Computed values

compound & symmetry & functional & result \\
\hline
TiNiZnO$_{4}$ & No. 74 & r²SCAN+U & average volume of zinc atoms by Bader partitioning 10.7 Å³; average volume of nickel atoms by Bader partitioning 8.6 Å³; average volume of titanium atoms by Bader partitioning 6.8 Å³; average volume of oxygen atoms by Bader partitioning 12.0 Å³ \\
AuIrSr$_{4}$ & No. 123 & r2SCAN meta-GGA & average volume of strontium atoms by Bader partitioning 24.0 Å³; average volume of iridium atoms by Bader partitioning 53.4 Å³; average volume of gold atoms by Bader partitioning 53.6 Å³ \\
InPd$_{8}$Nb$_{2}$ & No. 12 & r2SCAN meta-GGA & average volume of niobium atoms by Bader partitioning 12.9 Å³; average volume of palladium atoms by Bader partitioning 16.6 Å³; average volume of indium atoms by Bader partitioning 15.4 Å³ \\
Mn2P & P4/nmm & r2SCAN meta-GGA & average volume of manganese atoms by Bader partitioning 10.6 Å³; average volume of phosphorus atoms by Bader partitioning 17.1 Å³ \\
BiK$_{2}$RbCl$_{6}$ & No. 146 & r²SCAN+rVV10 & average volume of rubidium atoms by Bader partitioning 28.0 Å³; average volume of potassium atoms by Bader partitioning 21.6 Å³; average volume of bismuth atoms by Bader partitioning 20.6 Å³; average volume of chlorine atoms by Bader partitioning 37.3 Å³ \\
Y6Pt13Al4 & Im-3m & r2SCAN meta-GGA & average volume of yttrium atoms by Bader partitioning 14.4 Å³; average volume of platinum atoms by Bader partitioning 24.1 Å³; average volume of aluminum atoms by Bader partitioning 6.7 Å³ \\
Li2HgSnSe4 & I-42m & r²SCAN+rVV10 & average volume of lithium atoms by Bader partitioning 3.7 Å³; average volume of mercury atoms by Bader partitioning 27.1 Å³; average volume of tin atoms by Bader partitioning 21.2 Å³; average volume of selenium atoms by Bader partitioning 37.5 Å³ \\
Nb$_{6}$CsS$_{8}$ & No. 147 & r2SCAN meta-GGA & average volume of cesium atoms by Bader partitioning 30.1 Å³; average volume of niobium atoms by Bader partitioning 13.5 Å³; average volume of sulfur atoms by Bader partitioning 21.5 Å³ \\